Calculated properties

When the (0001) surface of DyOs2 in P63/mmc (ending in half a plane of Os over Dy) is calculated with r2SCAN, the surface relaxation Δz of the outer Os atoms (relative to the slab center, outward positive) is -0.42 Å.

When the (102) facet of BaZnPF in P4/nmm, #129 (outermost layer ZnF, subsurface Ba) is calculated with r2SCAN, the surface relaxation Δz of the outer Zn atoms (relative to the slab center, outward positive) is -0.36 Å and the surface relaxation Δz of the outer F atoms (relative to the slab center, outward positive) is 0.07 Å.

When the (110) surface of Cs3YF6 in I4/mmm (ending in half a plane of Cs over 2 F) is calculated with r2SCAN, the surface relaxation Δz of the outer Cs atoms (relative to the slab center, outward positive) is -0.55 Å.

We ran r2SCAN on the (0001) facet of Nb3VSe6 in P6322, #182 (outermost layer a half layer of V, subsurface 3 Se) and found that its surface relaxation Δz of the outer V atoms (relative to the slab center, outward positive) is -0.20 Å.